Computed values

SrH2 [P63/mmc] | DFT-r2SCAN | mean Sr Bader volume 18.5 Å³ | mean H Bader volume 11.6 Å³
Sn5O6 [P21/c], (100) surface, ending in Sn over O, O, Sn and O, from the bulk band edges | r²SCAN+rVV10 | surface ionization potential 5.00 eV
monoclinic K3Sr2TcO6 [C2/m, No. 12] | r²SCAN shifted to the HSE06 gap | calculated offset of the absorption onset above the band gap 0.02 eV | photon energy hν at the 10 per micron onset of direct absorption 1.87 eV | photovoltaic efficiency limit of a 0.5 μm film from direct optical transitions 10.8 %
trigonal Ba6Pd2Ag [P-31m, No. 162] | DFT-r2SCAN | incompressibility 17 GPa
monoclinic ordered Cd0.4Zn0.6S [C2, No. 5], (1 0 0) facet, 4.4 Å thick film | DFT-HSE06 | E_vac − E_CBM 4.25 eV
rhombohedral RbZn2BO3Br2 [R32, No. 155] | SevenNet-l3i5 (machine-learned potential) | ΔHf -1.79 eV/atom
monoclinic Ba2Sr6Cu3Co5O24 [P2, No. 3] | r²SCAN+U | mean Ba Bader volume 19.4 Å³ | mean Sr Bader volume 15.1 Å³ | mean Cu Bader volume 7.3 Å³ | mean Co Bader volume 6.8 Å³ | mean O Bader volume 11.5 Å³
triclinic SrCaV(PO4)2 [P-1, No. 2] | r²SCAN+U | principal component of the electric field gradient at the strontium site 6.09 ×10²¹ V/m² | strontium electric field gradient (EFG) asymmetry parameter 0.97 | Sr NQCC (absolute value) 44.9 MHz | highest-frequency Sr NQR line 6.88 MHz | principal component of the electric field gradient at the calcium site -2.41 ×10²¹ V/m² | calcium electric field gradient (EFG) asymmetry parameter 0.29
orthorhombic ordered Sn0.25Si0.25Ge0.5 [Pmm2, No. 25] | DFT-HSE06 | ΔHf 0.09 eV/atom
tetragonal LaAgInGa2 [I-4m2, No. 119] | DFT-r2SCAN | imaginary part of the interband dielectric function at 3 eV 15 | imaginary part of the interband dielectric function at 5 eV 7.3
C4H10CuN2O4 [C2/m] | r²SCAN+rVV10 | mean N Bader volume 14.1 Å³ | mean H Bader volume 4.2 Å³ | mean Cu Bader volume 10.5 Å³ | mean C Bader volume 6.5 Å³ | mean O Bader volume 16.1 Å³
anatase TiO2, complex formed by Al replacing Ti and Nb replacing Ti (Al_Ti–Nb_Ti) | DFT-HSE06 (remark: the host may rearrange around Al_Ti–Nb_Ti(+2); the host may rearrange around Al_Ti(+1)) | E_bind (energy released on pairing) for Fermi level at the host's own trapped hole's level 0.02 eV
rhombohedral HgTiTeO6 [R3, No. 146] | DFT-r2SCAN | V/N 12.2 Å³ per atom
orthorhombic Ga3In2N4Sb [Imm2, No. 44] | PET-MAD-S 1.6 (machine-learned potential) | lowest zone-center optical phonon frequency (negative if imaginary) 35.50 cm⁻¹
monoclinic K2TlUBr8 [P2/m, No. 10] | r²SCAN+U | dNN(U–Br) 2.76 Å | dNN(Tl–Br) 2.79 Å | dNN(K–Br) 3.21 Å
cubic YZrRu2 [Fm-3m, No. 225] | DFT-r2SCAN | color coordinate L* 74 | CIELAB a* 2 | b* 6 | C* 6